When a neutral Ni vacancy in ZrNiInSe3 (space group Cmcm) (36-atom cell, from the pure elements) is calculated with optB88-vdW (remark: doubtful: it includes the strain energy of another functional's geometry), the ΔEf is 0.20 eV.

When Cd2Li2SbP (space group R3m) is calculated with DFT-HSE06, the computed smallest valence-to-conduction band separation at the same k-point is 0.38 eV, the computed band gap with SOC is 0.17 eV and the computed minimum vertical band gap in the presence of SOC is 0.17 eV.

We ran r²SCAN+U on CaMnP2O7 (calcium manganese pyrophosphate) (space group P-1) and found that its logarithmic volume derivative of the magnetic moment is 0.01 and its bulk modulus under hydrostatic loading is 62.8 GPa.

We ran r²SCAN+rVV10 on C6H6B2O4F2 (space group P-1) and found that its B-site Vzz is 3.00 ×10²¹ V/m², its EFG asymmetry parameter η at the B site is 0.31, its B quadrupolar coupling constant CQ (absolute value) is 2.94 MHz, its highest pure quadrupole resonance frequency of boron is 1.49 MHz, its F-site Vzz is 27.1 ×10²¹ V/m² and its EFG asymmetry parameter η at the F site is 0.16.

We ran DFT-r2SCAN on a neutral O monovacancy in Ti2ErNaO6 (space group Pmc2_1) (remark: 4f moments left out) and found that its change in net spin moment caused by a single vacancy is 1.98 μ_B.

We ran r²SCAN+rVV10 on V2TeSe3 (space group Pm) and found that its total magnetic moment per atom is 0.42 μB/atom.

Experiment gives B6P (R-3m) a formation enthalpy of -129.7 kJ/mol (298 K, from white phosphorus; uncertainty up to 25 kcal/mol; assumed Debye temperature used, vapour equilibrium). When B6P (boron subphosphide) (space group R-3m) is calculated with MACE-MPA-0 (machine-learned potential), the formation energy per atom is -0.19 eV per atom.

We ran DFT-r2SCAN on AlY5 (space group P4/mmm) and found that its logarithmic volume derivative of the magnetic moment is 0.42 and its bulk modulus under hydrostatic loading is 45.7 GPa.

We ran DFT-r2SCAN on the Fe4Zr4Si7(100) surface (space group I4/mmm) and found that its surface energy γ is 2.12 J/m2.

When the (001) surface of Ba2BiSbO6 (space group C2/m) (ending in half a plane of Bi over O, from the bulk band edges) is calculated with DFT-r2SCAN, the surface electron affinity χ is 1.20 eV.

When CuBiSCl2 (space group Cmcm) is calculated with r²SCAN with spin–orbit coupling (remark: The undoped crystal's own electrons and holes change the coefficient by 10 μV/K or more up to 10¹⁹ per cm³ at 600 K and up to 10²⁰ at 900 K, and the second set's often at heavier doping and lower temperature too. Those values, of which some even have their sign reversed, hang on the gap, and on giving electrons and holes the same relaxation time. r2SCAN usually makes a gap too narrow. HSE06 gives these bands a gap of 1.26 eV), the σcc/τ at zero doping and T = 300 K is 0.00066 ×10¹⁸ per Ω m s, the σcc/τ at zero doping and T = 600 K is 0.14 ×10¹⁸ per Ω m s and the σcc/τ at zero doping and T = 900 K is 0.96 ×10¹⁸ per Ω m s.

We ran DFT-r2SCAN on ZrCuTlSe3 (space group Cmcm) and found that its ΔE_hull is 0.0 meV atom⁻¹, its atomisation energy per atom is 4.24 eV per atom, its theoretical density is 6.84 g/cc and its formation energy with SOC is -1.004 eV per atom.